DFT results

| compound | symmetry | system | functional | remark | result |
|---|---|---|---|---|---|
| Ca4Al3CrSiBO14 | P1 | - | r²SCAN+U and HSE06 | signs depend on the cell's orientation | piezoelectric stress coefficient (e21) 0.11 C/m²; piezoelectric stress coefficient (e22) 0.11 C/m²; piezoelectric stress coefficient (e23) 0.23 C/m²; piezoelectric stress coefficient (e24) 0.19 C/m²; piezoelectric stress coefficient (e25) 0.33 C/m²; piezoelectric stress coefficient (e26) -0.17 C/m² |
| barium phosphide (Ba4P) | Cm, no. 8 | - | r²SCAN+rVV10 | - | formation energy -0.60 eV/atom |
| Zr2TaMn | P4mm | - | r2SCAN | metallic, and in good metals electrons carry most of the heat | bulk over shear modulus 2.44; longitudinal sound speed 4.67 km/s; transverse sound speed 2.40 km/s; mean sound speed 2.69 km/s; Debye temperature 304 K; minimum lattice thermal conductivity 0.76 W/(m K) |
| Pt4AgAu4 | I4/mmm | - | r2SCAN | - | unscreened plasma energy of free electrons 6.16 eV; least unscreened plasma energy over polarisations 5.79 eV; plasmonic quality −ε1/ε2 at 633 nm 0.58; sunlight absorbed by an opaque piece 31 %; daylight through a 10 nm film 25 %; width of hyperbolic range 0.00 eV |
| Ho-211 (BaHo2CuO5) | - | - | r²SCAN+U | - | net moment without 4f moments 0.00 μB per formula unit |
| K3Ce3GeS8 | R-3m, no. 166 | - | r²SCAN+rVV10 | - | site moments (Ce) 0.40 μB |
| Ir2FeAl intermetallic | Fm-3m, no. 225 | - | r2SCAN | - | theoretical band gap 0.00 eV |
| AgCuCdGeSe4 | I-4 | Sr on Ag's site | DD-RSH-CAM | further charges may be stable | transition level above valence band (+1/0) 1.12 eV; transition level below conduction band (+1/0) 0.00 eV |
| CdGe4Te5 | I4/mmm, no. 139 | - | optB88-vdW | doubtful: it includes the strain energy of another functional's geometry | formation energy -0.16 eV/atom |
| Mn2V3O8 | C2/m | - | r²SCAN+U | - | formation energy -2.35 eV/atom |
| titanium nickel boride (TiNi10B3) | Fm-3m, no. 225 | - | r2SCAN | - | formation energy -0.33 eV/atom |
| Ti3O3N2 | Cmcm, no. 63 | (1 1 0) face, 2 N termination above O, from the bulk band edges | r2SCAN | - | surface electron affinity 4.36 eV |
| scandium zirconium tungsten nitride (Sc5Zr2WN8) | C2/m, no. 12 | - | r2SCAN | - | shear modulus 178 GPa; Young's modulus 430 GPa |
| melt-quenched amorphous Hf0.32La0.3Si0.22Al0.16Ox | - | - | r²SCAN+rVV10 | a learned potential made the glass | mean Born charge (Al) 2.84 e; mean Born charge (Hf) 4.70 e; mean Born charge (La) 4.09 e; mean Born charge (O) -2.21 e; mean Born charge (Si) 3.33 e |
| Ag4Cd2InGa intermetallic | Cmmm, no. 65 | - | HSE06 | - | theoretical band gap 0.00 eV |
| barium uranium sulfide (Ba4US6) | R-3c, no. 167 | - | r²SCAN+rVV10 | - | energy above hull 0.0 meV/atom; cohesive energy 5.34 eV/atom; density 4.98 g/cm³; formation energy with spin-orbit coupling -2.308 eV/atom |
| indium bromide (In7Br9) | Pa-3, no. 205 | - | r²SCAN+rVV10 shifted to the HSE06 gap | - | direct absorption at 589 nm 0.00 per μm; efficiency of an ideal solar cell 0.5 μm thick by direct absorption 12.0 % |
| Mg2Al7 intermetallic | P-31m, no. 162 | - | PBEsol | - | mean energy of a set of vacancies 0.83 eV |
| C6H12O6 | P2_1, no. 4 | - | r²SCAN with spin–orbit coupling | - | valence spin splitting 0.00 meV; conduction spin splitting 0.00 meV |
| CdZn3Se3Te | P3m1, no. 156 | - | r2SCAN | - | lowest optical phonon at the zone centre (negative if imaginary) 27.72 cm⁻¹ |
| Si5H8Cl4 | I-4, no. 82 | - | r²SCAN+rVV10 | without LO-TO splitting | highest zone-center phonon frequency 2257 cm-1 |
| Mg2GeO4 | Fd-3m, no. 227 | free holes | PBEsol on HSE06 bands with spin–orbit coupling | - | drift mobility at 300 K 9.2 cm²/(V s); weighted mobility at 300 K 120 cm²/(V s); diffusion coefficient at 300 K 0.24 cm²/s; momentum relaxation time at 300 K 14 fs; acoustic branches share of resistance to nearest 5 percent 20; conductivity mass at 300 K 2.6 m_e |
| scandium osmium boride (ScOsB2) | Pnma, no. 62 | - | r²SCAN+rVV10 | - | volume 11.2 Å³/atom |
| ZrVMn4 intermetallic | F-43m, no. 216 | neutral vanadium-on-Zr antisite defect, 24-atom host supercell, chemical potentials taken from the elemental phases | r²SCAN+rVV10 | doubtful | formation energy 0.68 eV |